First-principles data

Formula  Space group  Method  Volume [Å³ per atom]
Ru2Ni4CoCu  C222  HSE06  11